Computed values

cubic Zr3Zn3N [Fd-3m, no. 227], XPS N 1s signal, reference: TiN, in space group 225 by r2SCAN meta-GGA => binding energy below the Fermi energy 396.91 eV, core-level shift (CLS) -0.26 eV, core-level shift in the initial-state approximation -0.27 eV, final-state contribution to the core-level shift 0.01 eV
1T-SiTe2 [P-3m1], Te 3d5/2 core level by HSE06 hybrid DFT => binding energy below the Fermi energy 569.05 eV
austenite (elemental iron), XPS Fe 2p signal, reference: LaFePO, in space group 129 by r2SCAN meta-GGA => binding energy below the Fermi energy 707.26 eV, core-level shift (CLS) 0.46 eV, core-level shift in the initial-state approximation 0.37 eV, final-state contribution to the core-level shift 0.09 eV
ScPd2In4 [P4/mmm], Sc 2p3/2 core level by HSE06 hybrid DFT => binding energy below the Fermi energy 397.91 eV